{"formula": "Ta3Mn3N", "sg": "I41md", "xc": "r2SCAN", "net spin moment [Bohr magnetons per atom]": 0.38}
{"formula": "TiTa3Mn8", "sg": "P3m1", "xc": "r2SCAN", "net spin moment [Bohr magnetons per atom]": 0.00}
{"formula": "Th3P4-type La3S4", "xc": "r2SCAN", "net spin moment [Bohr magnetons per atom]": 0.00}
{"formula": "CaNiPt3S5O3", "sg": "Cm", "xc": "r2SCAN+rVV10", "remark": "not the ground state", "net spin moment [Bohr magnetons per atom]": 0.15}
{"formula": "Mo2Te3", "sg": "P21/m", "xc": "rev-vdW-DF2", "net spin moment [Bohr magnetons per atom]": 0.00}
{"formula": "Pd2HfO6", "sg": "Pnnm", "xc": "r2SCAN", "net spin moment [Bohr magnetons per atom]": 0.00}
{"formula": "Y5CuTe4", "sg": "C2/m", "xc": "r2SCAN+rVV10", "net spin moment [Bohr magnetons per atom]": 0.00}
{"formula": "ScCoNiAl", "sg": "F-43m", "xc": "r2SCAN", "net spin moment [Bohr magnetons per atom]": 0.00}